DFT results

formula	symmetry	case	theory	remark	result
SrSnH6	#225	-	PBEsol	-	lowest optical phonon at the zone centre (negative if imaginary) -167.1 cm⁻¹
HfZrZnAg	P4mm	-	r2SCAN	-	density of states within about 0.2 eV of the Fermi level 0.371 states/eV per atom; mean Fermi velocity 4.876 10⁵ m/s; Drude plasma energy (mean over directions) 3.619 eV; Drude plasma energy (in the basal plane) 4.034 eV; Drude plasma energy (along c) 2.600 eV; resistivity times mean free path, ρλ (mean over directions) 20.25 10⁻¹⁶ Ω m²
Hf2RhPt3	#99	on the lattice of Hf2RhAu3	MACE-MPA-0 (machine-learned potential)	-	lowest optical phonon at the zone centre (negative if imaginary) 30.53 cm⁻¹
CdCON2H4Cl2	#2	p-type transport	r2SCAN with spin–orbit coupling	The holes are so heavy that they may hop rather than move in bands, which the calculation assumes	Seebeck coefficient at 600 K (doping 1e+18 per cm³) 812 μV/K; Seebeck coefficient at 600 K (doping 1e+19 per cm³) 614 μV/K; Seebeck coefficient at 600 K (doping 1e+20 per cm³) 415 μV/K; Seebeck coefficient at 600 K (doping 1e+21 per cm³) 214 μV/K